Computed values

PET-OMat-S (machine-learned potential) predicts that orthorhombic LaYCo2 (Amm2) has a polycrystalline shear modulus in the Voigt-Reuss-Hill approximation of 14.68 GPa, an E_VRH of 39.21 GPa, a polycrystalline Poisson's ratio ν (Hill average) of 0.335, a longitudinal wave velocity of the polycrystalline aggregate of 2.982 km/s, a speed of sound (shear waves, polycrystal) of 1.484 km/s and a θD^el of 178.2 K. PET-OMat-S (machine-learned potential) predicts that cubic Hf3As4 (I-43d) has a polycrystalline shear modulus in the Voigt-Reuss-Hill approximation of 50.34 GPa, an E_VRH of 132.5 GPa, an elastic constant C11 of 198.8 GPa, an elastic constant C12 of 80.76 GPa, an elastic constant C44 of 45.25 GPa and a polycrystalline Poisson's ratio ν (Hill average) of 0.316. PET-OMat-S (machine-learned potential) gives Zr2CdN (Cmcm) a polycrystalline shear modulus in the Voigt-Reuss-Hill approximation of 68.87 GPa, an E_VRH of 172.5 GPa, a polycrystalline Poisson's ratio ν (Hill average) of 0.253, a longitudinal wave velocity of the polycrystalline aggregate of 5.278 km/s, a speed of sound (shear waves, polycrystal) of 3.037 km/s and a θD^el of 389.2 K. DFT-PBEsol gives KNaNb2S6 (Cm) a polycrystalline shear modulus in the Voigt-Reuss-Hill approximation of 16.89 GPa, an E_VRH of 43.60 GPa, a polycrystalline Poisson's ratio ν (Hill average) of 0.291, a longitudinal wave velocity of the polycrystalline aggregate of 4.165 km/s, a speed of sound (shear waves, polycrystal) of 2.262 km/s and a θD^el of 267.6 K. DFT-PBEsol gives rhombohedral Pb2Sn2MgTe5 (R3m) a polycrystalline shear modulus in the Voigt-Reuss-Hill approximation of 25.20 GPa, an E_VRH of 64.06 GPa, a polycrystalline Poisson's ratio ν (Hill average) of 0.271, a longitudinal wave velocity of the polycrystalline aggregate of 3.379 km/s and a speed of sound (shear waves, polycrystal) of 1.893 km/s. MACE-MPA-0 (machine-learned potential) predicts that NpCuSbO (P4/nmm) has a polycrystalline shear modulus in the Voigt-Reuss-Hill approximation of 30.01 GPa, an E_VRH of 80.39 GPa, an elastic constant C11 of 133.4 GPa, an elastic constant C12 of 67.37 GPa, an elastic constant C13 of 67.26 GPa and an elastic constant C33 of 93.84 GPa. DFT-PBEsol predicts that monoclinic ordered Zn0.25Cd0.25Hg0.5Se0.25S0.5Te0.25 (Pm) has a polycrystalline shear modulus in the Voigt-Reuss-Hill approximation of 15.95 GPa, an E_VRH of 43.55 GPa, a highest Gamma-point phonon wavenumber of the calculated cell of 269.6 cm-1, a formation energy referenced to the Pm phases of Cd2Hg2SeS2Te and Zn2Hg2SeS2Te of 1.641 meV atom⁻¹, a polycrystalline Poisson's ratio ν (Hill average) of 0.365 and a longitudinal wave velocity of the polycrystalline aggregate of 3.360 km/s. PET-MAD-S 1.6 (machine-learned potential) gives CaSrF2 (R-3m) a polycrystalline shear modulus in the Voigt-Reuss-Hill approximation of 28.32 GPa, an E_VRH of 70.60 GPa, an elastic constant C11 of 80.01 GPa, an elastic constant C12 of 32.22 GPa, an elastic constant C13 of 21.75 GPa and an elastic constant C33 of 107.6 GPa. PET-MAD-S 1.6 (machine-learned potential) gives tetragonal HfZrZnAg (P4mm) (remark: doubtful: it relaxed to a cell whose proportions differ from the given one's by over 8%) a polycrystalline shear modulus in the Voigt-Reuss-Hill approximation of 38.78 GPa, an E_VRH of 103.3 GPa, an elastic constant C11 of 129.7 GPa, an elastic constant C12 of 96.59 GPa, an elastic constant C13 of 81.76 GPa and an elastic constant C33 of 145.9 GPa. DFT-PBEsol predicts that tetragonal Ga4P2BiSb (P-4m2) has a polycrystalline shear modulus in the Voigt-Reuss-Hill approximation of 32.35 GPa, an E_VRH of 82.38 GPa, an elastic constant C11 of 106.8 GPa, an elastic constant C12 of 31.79 GPa, an elastic constant C13 of 43.07 GPa and an elastic constant C33 of 95.48 GPa. EAM (force field) gives cubic TaPtCu4 (F-43m) a polycrystalline shear modulus in the Voigt-Reuss-Hill approximation of 66.39 GPa, an E_VRH of 177.7 GPa, an elastic constant C11 of 256.1 GPa, an elastic constant C12 of 146.8 GPa, an elastic constant C44 of 75.64 GPa and a polycrystalline Poisson's ratio ν (Hill average) of 0.338. SevenNet-0 (machine-learned potential) predicts that trigonal ordered Hg0.5Mg0.5Se0.5Te0.5 (P3m1) has a polycrystalline shear modulus in the Voigt-Reuss-Hill approximation of 10.70 GPa, an E_VRH of 29.33 GPa, an elastic constant C11 of 50.70 GPa, an elastic constant C12 of 31.87 GPa, an elastic constant C13 of 28.86 GPa and an elastic constant C33 of 58.91 GPa. SevenNet-l3i5 (machine-learned potential) predicts that orthorhombic FeSbP (Pmn21) has a polycrystalline shear modulus in the Voigt-Reuss-Hill approximation of 50.87 GPa, an E_VRH of 132.1 GPa, a polycrystalline Poisson's ratio ν (Hill average) of 0.298, a longitudinal wave velocity of the polycrystalline aggregate of 4.942 km/s, a speed of sound (shear waves, polycrystal) of 2.650 km/s and a θD^el of 350.1 K. PET-OMat-S (machine-learned potential) gives hexagonal ordered Ba0.5Sr0.5Rh3Zn2 (P6/mmm) a polycrystalline shear modulus in the Voigt-Reuss-Hill approximation of 46.79 GPa, an E_VRH of 122.6 GPa, an elastic constant C11 of 161.4 GPa, an elastic constant C12 of 83.14 GPa, an elastic constant C13 of 71.37 GPa and an elastic constant C33 of 197.1 GPa. PET-OMAD-S (machine-learned potential) gives monoclinic Nb5Ti (C2/m) a polycrystalline shear modulus in the Voigt-Reuss-Hill approximation of 16.17 GPa, an E_VRH of 46.68 GPa, a polycrystalline Poisson's ratio ν (Hill average) of 0.443, a longitudinal wave velocity of the polycrystalline aggregate of 4.403 km/s, a speed of sound (shear waves, polycrystal) of 1.406 km/s and a θD^el of 184.1 K. MACE-MPA-0 (machine-learned potential) predicts that orthorhombic RuCu5 (Cmmm) has a polycrystalline shear modulus in the Voigt-Reuss-Hill approximation of 53.06 GPa, an E_VRH of 142.1 GPa, a polycrystalline Poisson's ratio ν (Hill average) of 0.339, a longitudinal wave velocity of the polycrystalline aggregate of 4.836 km/s, a speed of sound (shear waves, polycrystal) of 2.385 km/s and a θD^el of 344.2 K. PET-OMat-S (machine-learned potential) gives trigonal Co3Zn2Pb (P-3m1) a polycrystalline shear modulus in the Voigt-Reuss-Hill approximation of 51.83 GPa, an E_VRH of 138.8 GPa, an elastic constant C11 of 236.8 GPa, an elastic constant C12 of 106.1 GPa, an elastic constant C13 of 97.43 GPa and an elastic constant C33 of 220.4 GPa. Stillinger-Weber (force field) gives trigonal Cd2Zn4SeTe5 (P3m1) a polycrystalline shear modulus in the Voigt-Reuss-Hill approximation of 21.56 GPa, an E_VRH of 56.72 GPa, an elastic constant C11 of 80.19 GPa, an elastic constant C12 of 36.69 GPa, an elastic constant C13 of 34.89 GPa and an elastic constant C33 of 87.62 GPa. PET-OMAD-S (machine-learned potential) predicts that LaSc6GaN8 (C2/m) has a polycrystalline shear modulus in the Voigt-Reuss-Hill approximation of 106.0 GPa, an E_VRH of 266.1 GPa, a polycrystalline Poisson's ratio ν (Hill average) of 0.255, a longitudinal wave velocity of the polycrystalline aggregate of 7.906 km/s, a speed of sound (shear waves, polycrystal) of 4.536 km/s and a θD^el of 657.2 K. PET-OMat-S (machine-learned potential) predicts that hexagonal Hf3Pt2NiAl3 (P-62m) has a polycrystalline shear modulus in the Voigt-Reuss-Hill approximation of 65.29 GPa, an E_VRH of 171.2 GPa, an elastic constant C11 of 237.4 GPa, an elastic constant C12 of 94.44 GPa, an elastic constant C13 of 131.9 GPa and an elastic constant C33 of 173.0 GPa. PET-OMat-S (machine-learned potential) predicts that monoclinic SrCoS2O8 (C2/m) has a polycrystalline shear modulus in the Voigt-Reuss-Hill approximation of 28.17 GPa, an E_VRH of 71.95 GPa, a polycrystalline Poisson's ratio ν (Hill average) of 0.277, a longitudinal wave velocity of the polycrystalline aggregate of 5.162 km/s, a speed of sound (shear waves, polycrystal) of 2.866 km/s and a θD^el of 397.5 K. rVV10 predicts that orthorhombic ZrSnS2Se2 (Pmn21) has a polycrystalline shear modulus in the Voigt-Reuss-Hill approximation of 15.17 GPa, an E_VRH of 39.84 GPa and a polycrystalline Poisson's ratio ν (Hill average) of 0.313. SevenNet-l3i5 (machine-learned potential) gives triclinic ordered Mg0.8Zn0.2S0.2Te0.8 (P1) a polycrystalline shear modulus in the Voigt-Reuss-Hill approximation of 15.41 GPa, an E_VRH of 40.49 GPa, a highest Gamma-point phonon wavenumber of the calculated cell of 286.5 cm-1, a polycrystalline Poisson's ratio ν (Hill average) of 0.314, a longitudinal wave velocity of the polycrystalline aggregate of 3.885 km/s and a speed of sound (shear waves, polycrystal) of 2.023 km/s. EAM (force field) predicts that monoclinic Cu2Pd5 (C2/m) has a polycrystalline shear modulus in the Voigt-Reuss-Hill approximation of 47.84 GPa, an E_VRH of 131.6 GPa, a polycrystalline Poisson's ratio ν (Hill average) of 0.375, a longitudinal wave velocity of the polycrystalline aggregate of 4.636 km/s, a speed of sound (shear waves, polycrystal) of 2.072 km/s and a θD^el of 288.5 K.